First-principles data

Q: What does r²SCAN with spin–orbit coupling give for n-type carriers in monoclinic barium aluminum oxide BaAl4O7 (space group C2/c)?
A: The highest power factor over relaxation time (300 K) is 2.7 ×10¹⁰ W/(m K² s), the highest power factor over relaxation time (600 K) is 7.6 ×10¹⁰ W/(m K² s) and the highest power factor over relaxation time (900 K) is 14 ×10¹⁰ W/(m K² s).

Q: What does HSE06 with spin–orbit coupling give for electrons in SiO2 (space group C2221)?
A: The highest power factor over relaxation time (300 K) is 3.1 ×10¹⁰ W/(m K² s), the highest power factor over relaxation time (600 K) is 8.6 ×10¹⁰ W/(m K² s) and the highest power factor over relaxation time (900 K) is 16 ×10¹⁰ W/(m K² s).

Q: What does r²SCAN with spin–orbit coupling give for n-type carriers in orthorhombic SbSe (space group Imm2) (remark: The undoped crystal's own electrons and holes change the coefficient by 10 μV/K or more up to 10¹⁹ per cm³ at 300 K, up to 10²⁰ at 600 K and up to 10²⁰ at 900 K, and the second set's often at heavier doping and lower temperature too. Those values, of which some even have their sign reversed, hang on the overlap, and on giving electrons and holes the same relaxation time. r2SCAN can close a real gap. HSE06 gives these bands a gap of 0.02 eV)?
A: The highest power factor over relaxation time (with a coefficient of at least 100 microvolt per K, 300 K) is 15 ×10¹⁰ W/(m K² s).

Task: estimate the HSE06 with spin–orbit coupling result for holes in PtS (space group P42/mmc).
Answer: highest power factor over relaxation time (with a coefficient of at least 100 microvolt per K, 300 K) 12 ×10¹⁰ W/(m K² s)

Task: estimate the HSE06 with spin–orbit coupling result for positive charge carriers (holes) in rocksalt KBr.
Answer: highest power factor over relaxation time (300 K) 10 ×10¹⁰ W/(m K² s), highest power factor over relaxation time (600 K) 25 ×10¹⁰ W/(m K² s) and highest power factor over relaxation time (900 K) 33 ×10¹⁰ W/(m K² s)

Q: What does r²SCAN with spin–orbit coupling give for positive charge carriers (holes) in monoclinic Y2Ge2O7 (space group C2/m)?
A: The highest power factor over relaxation time (300 K) is 13 ×10¹⁰ W/(m K² s), the highest power factor over relaxation time (600 K) is 19 ×10¹⁰ W/(m K² s) and the highest power factor over relaxation time (900 K) is 21 ×10¹⁰ W/(m K² s).

Task: estimate the r²SCAN with spin–orbit coupling result for positive charge carriers (holes) in monoclinic La4N2S3 (space group C2/m).
Answer: highest power factor over relaxation time (with a coefficient of at least 100 microvolt per K, 300 K) 9.3 ×10¹⁰ W/(m K² s)

Q: What does r²SCAN with spin–orbit coupling give for positive charge carriers (holes) in chopinite Mg3P2O8 (remark: The holes are so heavy that they may hop rather than move in bands, which the calculation assumes)?
A: The highest power factor over relaxation time (300 K) is 15 ×10¹⁰ W/(m K² s), the highest power factor over relaxation time (600 K) is 18 ×10¹⁰ W/(m K² s) and the highest power factor over relaxation time (900 K) is 17 ×10¹⁰ W/(m K² s).

Q: What does r²SCAN with spin–orbit coupling give for electrons in MgZr4O9 (space group C2/m)?
A: The highest power factor over relaxation time (300 K) is 3.4 ×10¹⁰ W/(m K² s), the highest power factor over relaxation time (600 K) is 5.7 ×10¹⁰ W/(m K² s) and the highest power factor over relaxation time (900 K) is 6.9 ×10¹⁰ W/(m K² s).

Q: What does DFT-HSE06 give for positive charge carriers (holes) in monoclinic tantalum vanadium oxide TaVO5 (space group P21/c)?
A: The highest power factor over relaxation time (300 K) is 12 ×10¹⁰ W/(m K² s), the highest power factor over relaxation time (600 K) is 17 ×10¹⁰ W/(m K² s) and the highest power factor over relaxation time (900 K) is 19 ×10¹⁰ W/(m K² s).

Task: estimate the HSE06 with spin–orbit coupling result for n-type carriers in cubic Rb2B12H12 (space group Fm-3).
Answer: highest power factor over relaxation time (300 K) 3.1 ×10¹⁰ W/(m K² s), highest power factor over relaxation time (600 K) 8.5 ×10¹⁰ W/(m K² s) and highest power factor over relaxation time (900 K) 15 ×10¹⁰ W/(m K² s)

Q: What does r²SCAN with spin–orbit coupling give for holes in orthorhombic BaSi2 (space group Pnma) (remark: The undoped crystal's own electrons and holes change the coefficient by 10 μV/K or more up to 10¹⁸ per cm³ at 900 K, and the second set's often at heavier doping and lower temperature too. Those values hang on the gap, and on giving electrons and holes the same relaxation time. r2SCAN usually makes a gap too narrow. HSE06 gives these bands a gap of 1.28 eV)?
A: The highest power factor over relaxation time (300 K) is 5.9 ×10¹⁰ W/(m K² s), the highest power factor over relaxation time (600 K) is 14 ×10¹⁰ W/(m K² s) and the highest power factor over relaxation time (900 K) is 18 ×10¹⁰ W/(m K² s).

Task: estimate the r²SCAN with spin–orbit coupling result for holes in SrBiO3 (space group P21/c) (remark: The undoped crystal's own electrons and holes change the coefficient by 10 μV/K or more up to 10¹⁸ per cm³ at 600 K and up to 10¹⁹ at 900 K, and the second set's often at heavier doping and lower temperature too. Those values, of which some even have their sign reversed, hang on the gap, and on giving electrons and holes the same relaxation time. r2SCAN usually makes a gap too narrow. HSE06 gives these bands a gap of 1.06 eV).
Answer: highest power factor over relaxation time (300 K) 22 ×10¹⁰ W/(m K² s), highest power factor over relaxation time (600 K) 44 ×10¹⁰ W/(m K² s) and highest power factor over relaxation time (900 K) 56 ×10¹⁰ W/(m K² s)

Q: What does HSE06 with spin–orbit coupling give for electrons in CaBi2Se4 (space group R-3m)?
A: The highest power factor over relaxation time (with a coefficient of at least 100 microvolt per K, 600 K) is 4.9 ×10¹⁰ W/(m K² s) and the highest power factor over relaxation time (with a coefficient of at least 100 microvolt per K, 900 K) is 8.3 ×10¹⁰ W/(m K² s).

Q: What does r²SCAN with spin–orbit coupling give for positive charge carriers (holes) in tetragonal zinc gallium selenide ZnGa2Se4 (space group P-42m)?
A: The highest power factor over relaxation time (300 K) is 15 ×10¹⁰ W/(m K² s), the highest power factor over relaxation time (600 K) is 48 ×10¹⁰ W/(m K² s) and the highest power factor over relaxation time (900 K) is 77 ×10¹⁰ W/(m K² s).

Task: estimate the r²SCAN with spin–orbit coupling result for n-type carriers in trigonal Ga2Mg2Se2S3 (space group P-3m1).
Answer: highest power factor over relaxation time (with a coefficient of at least 100 microvolt per K, 300 K) 2.1 ×10¹⁰ W/(m K² s) and highest power factor over relaxation time (with a coefficient of at least 100 microvolt per K, 600 K) 22 ×10¹⁰ W/(m K² s)

Q: What does HSE06 with spin–orbit coupling give for electrons in KMgSb (space group P4/nmm)?
A: The highest power factor over relaxation time (with a coefficient of at least 100 microvolt per K, 300 K) is 3.5 ×10¹⁰ W/(m K² s) and the highest power factor over relaxation time (with a coefficient of at least 100 microvolt per K, 600 K) is 20 ×10¹⁰ W/(m K² s).

Q: What does HSE06 with spin–orbit coupling give for positive charge carriers (holes) in cubic ordered In0.75Al0.25Sb (space group P-43m)?
A: The highest power factor over relaxation time (300 K) is 4.8 ×10¹⁰ W/(m K² s), the highest power factor over relaxation time (600 K) is 15 ×10¹⁰ W/(m K² s) and the highest power factor over relaxation time (900 K) is 33 ×10¹⁰ W/(m K² s).

Task: estimate the HSE06 with spin–orbit coupling result for positive charge carriers (holes) in cubic potassium lead oxide K2Pb2O3 (space group I213).
Answer: highest power factor over relaxation time (300 K) 2.2 ×10¹⁰ W/(m K² s), highest power factor over relaxation time (600 K) 5.8 ×10¹⁰ W/(m K² s) and highest power factor over relaxation time (900 K) 10 ×10¹⁰ W/(m K² s)

Task: estimate the DFT-HSE06 result for holes in Pr2O2S (space group P-3m1).
Answer: highest power factor over relaxation time (300 K) 14 ×10¹⁰ W/(m K² s), highest power factor over relaxation time (600 K) 30 ×10¹⁰ W/(m K² s) and highest power factor over relaxation time (900 K) 44 ×10¹⁰ W/(m K² s)

Q: What does HSE06 with spin–orbit coupling give for positive charge carriers (holes) in 4H-SnSe2?
A: The highest power factor over relaxation time (300 K) is 14 ×10¹⁰ W/(m K² s), the highest power factor over relaxation time (600 K) is 34 ×10¹⁰ W/(m K² s) and the highest power factor over relaxation time (900 K) is 60 ×10¹⁰ W/(m K² s).

Q: What does DFT-HSE06 give for n-type carriers in rhombohedral rubidium holmium selenide RbHoSe2 (space group R-3m)?
A: The highest power factor over relaxation time (300 K) is 12 ×10¹⁰ W/(m K² s), the highest power factor over relaxation time (600 K) is 34 ×10¹⁰ W/(m K² s) and the highest power factor over relaxation time (900 K) is 60 ×10¹⁰ W/(m K² s).

Q: What does r²SCAN with spin–orbit coupling give for positive charge carriers (holes) in trigonal magnesium zinc phosphide MgZn2P2 (space group P-3m1) (remark: The undoped crystal's own electrons and holes change the coefficient by 10 μV/K or more up to 10¹⁸ per cm³ at 900 K, and the second set's often at heavier doping and lower temperature too. Those values hang on the gap, and on giving electrons and holes the same relaxation time. r2SCAN usually makes a gap too narrow. HSE06 gives these bands a gap of 1.22 eV)?
A: The highest power factor over relaxation time (300 K) is 11 ×10¹⁰ W/(m K² s), the highest power factor over relaxation time (600 K) is 32 ×10¹⁰ W/(m K² s) and the highest power factor over relaxation time (900 K) is 58 ×10¹⁰ W/(m K² s).

Task: estimate the HSE06 with spin–orbit coupling result for n-type carriers in θ-TaN.
Answer: highest power factor over relaxation time (300 K) 8.8 ×10¹⁰ W/(m K² s), highest power factor over relaxation time (600 K) 20 ×10¹⁰ W/(m K² s) and highest power factor over relaxation time (900 K) 32 ×10¹⁰ W/(m K² s)